Lu4FeZn3 (space group P4/mmm) was studied in DFT (PBEsol), where its bulk modulus equals 82 GPa.
Within r2SCAN meta-GGA, TiNi2Pt8 (space group No. 12) is found to have an electrons per atom (filled shells, Ti 3d) of 2.7, a band centre from the Fermi level (filled shells, Ti 3d) of -3.04 eV, an electrons per atom (filled shells, Ni 3d) of 8.7, a band centre from the Fermi level (filled shells, Ni 3d) of -1.98 eV, an electrons per atom (filled shells, Pt 5d) of 9.0 and a band centre from the Fermi level (filled shells, Pt 5d) of -3.66 eV.
The lithium–scandium complex (Li(Mg)–Sc(Mg)) in MgO was studied in HSE06 hybrid DFT, where its binding energy (positive if they attract) (Fermi level at the valence band's top) equals 0.14 eV, its binding energy (positive if they attract) (Fermi level at mid-gap) equals 0.53 eV, its binding energy (positive if they attract) (Fermi level at the conduction band's bottom) equals 0.26 eV and its binding energy (positive if they attract) (between neutral defects) equals 6.42 eV.
Na3InCl6 (space group No. 163) (at 300 K) was studied in r²SCAN+rVV10, where its frequency below which heat is carried in 100 nm grains (50%) equals 32 cm-1 and its frequency below which heat is carried in 100 nm grains (90%) equals 123 cm-1.
Within LC-ωPBE+SOC, MgGeP2 (space group No. 122) is found to have a lowest optical phonon at the zone centre (negative if imaginary) of 126.8 cm⁻¹.
MnSbPoO6 (space group Cc) was studied in r²SCAN+U shifted to the HSE06 gap, where its calculated onset above band gap equals 0.14 eV, its onset of direct absorption at 10 per μm equals 2.86 eV, its direct absorption at 589 nm equals 0.00 per μm and its efficiency of an ideal solar cell 0.5 μm thick by direct absorption equals 7.3 %.
RbNiBiF6 (space group No. 143) was studied in HSE06 hybrid DFT, where its formation energy equals -2.54 eV/atom.
Within r²SCAN+rVV10, CuAuGa2Te4 (space group No. 121) is found to have a reflectance (450 nm) of 35 %, a reflectance (550 nm) of 32 %, a reflectance (633 nm) of 31 % and a reflectance (650 nm) of 31 %.
Mg10GdY (space group No. 12) was studied in r2SCAN meta-GGA, where its density of states within about 0.4 eV of the Fermi level equals 0.517 states/eV per atom, its spin polarisation near the Fermi level equals -1.57 %, its highest zone-centre vibration of the computed cell equals 253.2 cm⁻¹, its largest spin moment on one atom equals 7.664 μB and its energy of mixing from Mg5Y and Mg5Gd in the Cmmm structure equals -6.706 meV/atom.
Within r2SCAN meta-GGA, Al2AsSb (space group No. 122) (+1.2% biaxial strain in the (001) plane) is found to have a lowest optical phonon at the zone centre (negative if imaginary) of 85.82 cm⁻¹, a mean lattice thermal conductivity at 300 K of 41.12 W/(m K), a lattice thermal conductivity across the c axis at 300 K of 42.20 W/(m K), a lattice thermal conductivity along the c axis at 300 K of 38.98 W/(m K) and a mean lattice thermal conductivity at 300 K with a single isotope of each element of 42.22 W/(m K).
Within r2SCAN meta-GGA, N on O's site next to a vacancy of O in beta-Ga2O3 (space group C2/m) is found to have a metastable transition level above valence band (+1/0) of 2.50 eV and a metastable transition level above valence band (0/-1) of 1.99 eV.
Within DD-r²SCANH, Cd3In2GaP3Se3 (space group Cm) is found to have a calculated smallest direct gap of 1.626 eV.